Calculated properties

- TiVGe<sub>2</sub> in Pmm2: r²SCAN cell volume (Z = 1) 60.46 Å³
- ScNi in Pm-3m: r2SCAN+rVV10 cell volume 30.81 Å³, number of formula units Z 1
- Tm<sub>2</sub>SnTe in R-3m: r2SCAN+rVV10 cell volume (hexagonal axes) 342.8 Å³, number of formula units Z 3
- Au in Fm-3m: GGA-PBEsol cell volume 68.02 Å³, number of atoms in the cell 4
- Ag<sub>2</sub>In<sub>5</sub> in C2/m: GGA-PBEsol cell volume (14 atoms) 314.0 Å³
- Ca<sub>2</sub>Ni<sub>4</sub>GaAs<sub>3</sub> in P-4m2: r²SCAN cell volume (Z = 1) 159.6 Å³
- PbGeSi14 in P-42m: GGA-PBEsol cell volume (16 atoms) 337.4 Å³
- Ga<sub>3</sub>Sn<sub>2</sub> in R-3m: MACE-MPA-0 (machine-learned potential) cell volume (hexagonal axes) 349.5 Å³, number of formula units Z 3, volume per atom 23.30 Å³
- Fe<sub>2</sub>Sb<sub>2</sub>O<sub>7</sub> in C2/m: GGA-PBEsol (remark: not the ground state) cell volume (Z = 2) 302.8 Å³, volume per atom 13.76 Å³
- BaZn<sub>2</sub>GaAl in I4mm: r²SCAN cell volume (10 atoms) 223.1 Å³, volume per atom 22.31 Å³
- YMg<sub>4</sub>Pd in Pmma: r²SCAN cell volume (Z = 2) 268.8 Å³, volume per atom 22.40 Å³
- Pd2ZnAl in Fm-3m: HISS cell volume (16 atoms) 225.5 Å³, volume per atom 14.09 Å³
- Mn<sub>12</sub>Ni<sub>9</sub>Tl<sub>2</sub>P<sub>6</sub> in Fm-3m: GGA-PBE cell volume (Z = 4) 1373 Å³
- LiHfPtAl in F-43m: r2SCAN+rVV10 cell volume 246.5 Å³, number of atoms in the cell 16
- Si<sub>2</sub>CGe in P3m1: PET-OMat-S (machine-learned potential) cell volume 121.8 Å³, number of formula units Z 2
- Cu<sub>3</sub>Ga<sub>7</sub>Al<sub>4</sub>(NH<sub>3</sub>)<sub>4</sub>Se<sub>18</sub> in C2: rev-vdW-DF2 cell volume 1753 Å³, number of atoms in the cell 96